Simulation summary

Within DFT (r2SCAN), Hf as a dilute alloying solute in β-nickel monoaluminide (remark: it replaces Al) is found to have a ΔH_sol at saturation of 0.72 eV and a misfit volume ΔV of 9.5 Å³ per solute atom.